formula & space group & theory & crystallographic density D$_{x}$ [g cm⁻³] & energy relative to competing phases [meV/atom] & cohesive energy per atom [eV per atom] \\
\hline
UNbO4(OH)2 & Pc & r2SCAN+rVV10 & 5.92 & 33 & 6.00 \\